DFT results

When electron transport in Ba₃AlSb₃ (Cmce) is calculated with r2SCAN+SOC (remark: The undoped crystal's own electrons and holes change the coefficient by 10 μV/K or more up to 10¹⁸ per cm³ at 600 K and up to 10¹⁹ at 900 K, and the second set's often at heavier doping and lower temperature too. Those values hang on the gap, and on giving electrons and holes the same relaxation time. r2SCAN usually makes a gap too narrow. HSE06 gives these bands a gap of 0.80 eV), the 600 K Seebeck coefficient when doped to 1e+18 carriers per cubic centimeter is -505 μV K⁻¹, the 600 K Seebeck coefficient when doped to 1e+19 carriers per cubic centimeter is -335 μV K⁻¹ and the 600 K Seebeck coefficient when doped to 1e+20 carriers per cubic centimeter is -161 μV K⁻¹.
When holes in BaS2 (C2/c) is calculated with r2SCAN+SOC, the 600 K Seebeck coefficient when doped to 1e+18 carriers per cubic centimeter is 767 μV K⁻¹, the 600 K Seebeck coefficient when doped to 1e+19 carriers per cubic centimeter is 569 μV K⁻¹, the 600 K Seebeck coefficient when doped to 1e+20 carriers per cubic centimeter is 372 μV K⁻¹ and the 600 K Seebeck coefficient when doped to 1e+21 carriers per cubic centimeter is 182 μV K⁻¹.
We ran r2SCAN+SOC on hole carriers in Hg₂ZnO₃ (Cmc2₁) (remark: The undoped crystal's own electrons and holes change the coefficient by 10 μV/K or more up to 10²⁰ per cm³ at 300 K, up to 10²⁰ at 600 K and up to 10²¹ at 900 K, and the second set's often at heavier doping and lower temperature too. Those values, of which some even have their sign reversed, hang on the gap, and on giving electrons and holes the same relaxation time. r2SCAN usually makes a gap too narrow. HSE06 gives these bands a gap of 0.08 eV) and found that its 600 K Seebeck coefficient when doped to 1e+18 carriers per cubic centimeter is -60 μV K⁻¹, its 600 K Seebeck coefficient when doped to 1e+19 carriers per cubic centimeter is -48 μV K⁻¹, its 600 K Seebeck coefficient when doped to 1e+20 carriers per cubic centimeter is 72 μV K⁻¹ and its 600 K Seebeck coefficient when doped to 1e+21 carriers per cubic centimeter is 122 μV K⁻¹.
We ran r2SCAN+SOC on holes in Zn3BeS4 (I-42m) and found that its 600 K Seebeck coefficient when doped to 1e+18 carriers per cubic centimeter is 687 μV K⁻¹, its 600 K Seebeck coefficient when doped to 1e+19 carriers per cubic centimeter is 489 μV K⁻¹, its 600 K Seebeck coefficient when doped to 1e+20 carriers per cubic centimeter is 296 μV K⁻¹ and its 600 K Seebeck coefficient when doped to 1e+21 carriers per cubic centimeter is 126 μV K⁻¹.
We ran r2SCAN+SOC on electron transport in AgPS₃ (C2/m) and found that its 600 K Seebeck coefficient when doped to 1e+18 carriers per cubic centimeter is -644 μV K⁻¹, its 600 K Seebeck coefficient when doped to 1e+19 carriers per cubic centimeter is -446 μV K⁻¹, its 600 K Seebeck coefficient when doped to 1e+20 carriers per cubic centimeter is -253 μV K⁻¹ and its 600 K Seebeck coefficient when doped to 1e+21 carriers per cubic centimeter is -100 μV K⁻¹.
When electron transport in Ag₂SeO₄ (Fddd) is calculated with r2SCAN+SOC (remark: The undoped crystal's own electrons and holes change the coefficient by 10 μV/K or more up to 10¹⁸ per cm³ at 900 K, and the second set's often at heavier doping and lower temperature too. Those values hang on the gap, and on giving electrons and holes the same relaxation time. r2SCAN usually makes a gap too narrow. HSE06 gives these bands a gap of 2.16 eV), the 600 K Seebeck coefficient when doped to 1e+18 carriers per cubic centimeter is -454 μV K⁻¹, the 600 K Seebeck coefficient when doped to 1e+19 carriers per cubic centimeter is -260 μV K⁻¹ and the 600 K Seebeck coefficient when doped to 1e+20 carriers per cubic centimeter is -98 μV K⁻¹.
When hole carriers in TiFeRhAl (F-43m) is calculated with r2SCAN+SOC (remark: The undoped crystal's own electrons and holes change the coefficient by 10 μV/K or more up to 10¹⁹ per cm³ at 600 K and up to 10²⁰ at 900 K, and the second set's often at heavier doping and lower temperature too. Those values hang on the gap, and on giving electrons and holes the same relaxation time. HSE06 gives these bands a gap of 1.28 eV), the 600 K Seebeck coefficient when doped to 1e+18 carriers per cubic centimeter is 97 μV K⁻¹, the 600 K Seebeck coefficient when doped to 1e+19 carriers per cubic centimeter is 245 μV K⁻¹, the 600 K Seebeck coefficient when doped to 1e+20 carriers per cubic centimeter is 194 μV K⁻¹ and the 600 K Seebeck coefficient when doped to 1e+21 carriers per cubic centimeter is 62 μV K⁻¹.
We ran r2SCAN+SOC on electron transport in Li₆Si₂O₇ (P-42₁m) and found that its 600 K Seebeck coefficient when doped to 1e+18 carriers per cubic centimeter is -528 μV K⁻¹, its 600 K Seebeck coefficient when doped to 1e+19 carriers per cubic centimeter is -332 μV K⁻¹, its 600 K Seebeck coefficient when doped to 1e+20 carriers per cubic centimeter is -150 μV K⁻¹ and its 600 K Seebeck coefficient when doped to 1e+21 carriers per cubic centimeter is -46 μV K⁻¹.
We ran HSE06+SOC on electrons in MgCdSi2P4 (I-4) and found that its 600 K Seebeck coefficient when doped to 1e+18 carriers per cubic centimeter is -468 μV K⁻¹, its 600 K Seebeck coefficient when doped to 1e+19 carriers per cubic centimeter is -275 μV K⁻¹ and its 600 K Seebeck coefficient when doped to 1e+20 carriers per cubic centimeter is -126 μV K⁻¹.
We ran r2SCAN+SOC on electron transport in La₄Zr₃O₁₂ (P-1) and found that its 600 K Seebeck coefficient when doped to 1e+18 carriers per cubic centimeter is -689 μV K⁻¹, its 600 K Seebeck coefficient when doped to 1e+19 carriers per cubic centimeter is -490 μV K⁻¹, its 600 K Seebeck coefficient when doped to 1e+20 carriers per cubic centimeter is -293 μV K⁻¹ and its 600 K Seebeck coefficient when doped to 1e+21 carriers per cubic centimeter is -103 μV K⁻¹.
We ran HSE06+SOC on electron transport in wurtz-stannite Li₂CdSiS₄ and found that its 600 K Seebeck coefficient when doped to 1e+18 carriers per cubic centimeter is -440 μV K⁻¹, its 600 K Seebeck coefficient when doped to 1e+19 carriers per cubic centimeter is -247 μV K⁻¹ and its 600 K Seebeck coefficient when doped to 1e+20 carriers per cubic centimeter is -94 μV K⁻¹.
When electron transport in La₃BiO₇ (Cmcm) is calculated with r2SCAN+SOC, the 600 K Seebeck coefficient when doped to 1e+18 carriers per cubic centimeter is -551 μV K⁻¹, the 600 K Seebeck coefficient when doped to 1e+19 carriers per cubic centimeter is -354 μV K⁻¹, the 600 K Seebeck coefficient when doped to 1e+20 carriers per cubic centimeter is -171 μV K⁻¹ and the 600 K Seebeck coefficient when doped to 1e+21 carriers per cubic centimeter is -50 μV K⁻¹.
We ran HSE06+SOC on electron transport in BaIr₄S₈ (C2/m) and found that its 600 K Seebeck coefficient when doped to 1e+18 carriers per cubic centimeter is -692 μV K⁻¹, its 600 K Seebeck coefficient when doped to 1e+19 carriers per cubic centimeter is -494 μV K⁻¹, its 600 K Seebeck coefficient when doped to 1e+20 carriers per cubic centimeter is -298 μV K⁻¹ and its 600 K Seebeck coefficient when doped to 1e+21 carriers per cubic centimeter is -118 μV K⁻¹.
We ran r2SCAN+SOC on electrons in Li2ZrF6 (C2/c) (remark: The electrons are so heavy that they may hop rather than move in bands, which the calculation assumes) and found that its 600 K Seebeck coefficient when doped to 1e+18 carriers per cubic centimeter is -814 μV K⁻¹, its 600 K Seebeck coefficient when doped to 1e+19 carriers per cubic centimeter is -616 μV K⁻¹, its 600 K Seebeck coefficient when doped to 1e+20 carriers per cubic centimeter is -417 μV K⁻¹ and its 600 K Seebeck coefficient when doped to 1e+21 carriers per cubic centimeter is -215 μV K⁻¹.
We ran HSE06+SOC on electrons in LiYW2O8 (P2/c) (remark: The electrons are so heavy that they may hop rather than move in bands, which the calculation assumes) and found that its 600 K Seebeck coefficient when doped to 1e+18 carriers per cubic centimeter is -778 μV K⁻¹, its 600 K Seebeck coefficient when doped to 1e+19 carriers per cubic centimeter is -580 μV K⁻¹, its 600 K Seebeck coefficient when doped to 1e+20 carriers per cubic centimeter is -382 μV K⁻¹ and its 600 K Seebeck coefficient when doped to 1e+21 carriers per cubic centimeter is -186 μV K⁻¹.
We ran r2SCAN+SOC on hole carriers in Bi₄O₄Se₃ (Amm2) (remark: The undoped crystal's own electrons and holes change the coefficient by 10 μV/K or more up to 10¹⁹ per cm³ at 600 K and up to 10¹⁹ at 900 K, and the second set's often at heavier doping and lower temperature too. Those values hang on the gap, and on giving electrons and holes the same relaxation time. r2SCAN usually makes a gap too narrow. HSE06 gives these bands a gap of 0.71 eV) and found that its 600 K Seebeck coefficient when doped to 1e+18 carriers per cubic centimeter is 231 μV K⁻¹, its 600 K Seebeck coefficient when doped to 1e+19 carriers per cubic centimeter is 356 μV K⁻¹, its 600 K Seebeck coefficient when doped to 1e+20 carriers per cubic centimeter is 182 μV K⁻¹ and its 600 K Seebeck coefficient when doped to 1e+21 carriers per cubic centimeter is 27 μV K⁻¹.
When electrons in paraelectric SbSI (Pnma) is calculated with HSE06+SOC, the 600 K Seebeck coefficient when doped to 1e+18 carriers per cubic centimeter is -600 μV K⁻¹, the 600 K Seebeck coefficient when doped to 1e+19 carriers per cubic centimeter is -402 μV K⁻¹, the 600 K Seebeck coefficient when doped to 1e+20 carriers per cubic centimeter is -208 μV K⁻¹ and the 600 K Seebeck coefficient when doped to 1e+21 carriers per cubic centimeter is -53 μV K⁻¹.
We ran HSE06+SOC on electrons in Bi2MgO4 (C2/m) and found that its 600 K Seebeck coefficient when doped to 1e+18 carriers per cubic centimeter is -522 μV K⁻¹, its 600 K Seebeck coefficient when doped to 1e+19 carriers per cubic centimeter is -326 μV K⁻¹, its 600 K Seebeck coefficient when doped to 1e+20 carriers per cubic centimeter is -146 μV K⁻¹ and its 600 K Seebeck coefficient when doped to 1e+21 carriers per cubic centimeter is -55 μV K⁻¹.
When electrons in AgTaS3 (Cmcm) is calculated with r2SCAN+SOC (remark: The undoped crystal's own electrons and holes change the coefficient by 10 μV/K or more up to 10¹⁹ per cm³ at 300 K, up to 10²⁰ at 600 K and up to 10²⁰ at 900 K, and the second set's often at heavier doping and lower temperature too. Those values, of which some even have their sign reversed, hang on the gap, and on giving electrons and holes the same relaxation time. r2SCAN usually makes a gap too narrow. HSE06 gives these bands a gap of 0.41 eV), the 600 K Seebeck coefficient when doped to 1e+18 carriers per cubic centimeter is 25 μV K⁻¹, the 600 K Seebeck coefficient when doped to 1e+19 carriers per cubic centimeter is -10 μV K⁻¹, the 600 K Seebeck coefficient when doped to 1e+20 carriers per cubic centimeter is -117 μV K⁻¹ and the 600 K Seebeck coefficient when doped to 1e+21 carriers per cubic centimeter is -54 μV K⁻¹.
We ran r2SCAN+SOC on electrons in SrCaTe2 (R-3m) and found that its 600 K Seebeck coefficient when doped to 1e+18 carriers per cubic centimeter is -575 μV K⁻¹, its 600 K Seebeck coefficient when doped to 1e+19 carriers per cubic centimeter is -378 μV K⁻¹, its 600 K Seebeck coefficient when doped to 1e+20 carriers per cubic centimeter is -190 μV K⁻¹ and its 600 K Seebeck coefficient when doped to 1e+21 carriers per cubic centimeter is -58 μV K⁻¹.
We ran HSE06+SOC on electrons in CdZnSe2 (Pmn21) and found that its 600 K Seebeck coefficient when doped to 1e+18 carriers per cubic centimeter is -322 μV K⁻¹, its 600 K Seebeck coefficient when doped to 1e+19 carriers per cubic centimeter is -144 μV K⁻¹ and its 600 K Seebeck coefficient when doped to 1e+20 carriers per cubic centimeter is -43 μV K⁻¹.
When electrons in TlC4O2F2 (P-1) is calculated with HSE06+SOC, the 600 K Seebeck coefficient when doped to 1e+18 carriers per cubic centimeter is -595 μV K⁻¹, the 600 K Seebeck coefficient when doped to 1e+19 carriers per cubic centimeter is -398 μV K⁻¹, the 600 K Seebeck coefficient when doped to 1e+20 carriers per cubic centimeter is -207 μV K⁻¹ and the 600 K Seebeck coefficient when doped to 1e+21 carriers per cubic centimeter is -48 μV K⁻¹.
We ran r2SCAN+SOC on electrons in RbLu(SO4)2 (P2/c) and found that its 600 K Seebeck coefficient when doped to 1e+18 carriers per cubic centimeter is -510 μV K⁻¹, its 600 K Seebeck coefficient when doped to 1e+19 carriers per cubic centimeter is -315 μV K⁻¹, its 600 K Seebeck coefficient when doped to 1e+20 carriers per cubic centimeter is -146 μV K⁻¹ and its 600 K Seebeck coefficient when doped to 1e+21 carriers per cubic centimeter is -73 μV K⁻¹.
We ran HSE06+SOC on electrons in SrCaYBiO6 (P-1) and found that its 600 K Seebeck coefficient when doped to 1e+18 carriers per cubic centimeter is -599 μV K⁻¹, its 600 K Seebeck coefficient when doped to 1e+19 carriers per cubic centimeter is -403 μV K⁻¹, its 600 K Seebeck coefficient when doped to 1e+20 carriers per cubic centimeter is -225 μV K⁻¹ and its 600 K Seebeck coefficient when doped to 1e+21 carriers per cubic centimeter is -98 μV K⁻¹.